Simulation summary

When Al1 As8 In7 (F-43m) is calculated with strained cells' stresses (r²SCAN+rVV10), the longitudinal modulus, as AMSET was given it is 102 GPa.
We ran r²SCAN on the (001) surface of FeCo5Ga6 (Immm) (12.0 Å film) and found that its work function is 4.90 eV.